wurtzite InN [P6_3mc]; HSE06; calculated energy band gap 0.67 eV [expt.: band gap = 0.7 eV (300 K, direct)]
Zr4Fe2Pt2SbAs3 [C2]; r2SCAN; calculated energy band gap 1.10 eV